Computed values

Task: estimate the r²SCAN and r²SCAN+rVV10 result for Tl2B2Se7 (C2/c, monoclinic).
Answer: highest polar longitudinal frequency 658 cm-1

Q: What does evGW0@r²SCAN give for AgCuAl2Te4 (I-4, tetragonal) (under biaxial strain of +3% in the (100) plane, other dimensions fixed)?
A: The calculated smallest direct gap is 1.768 eV.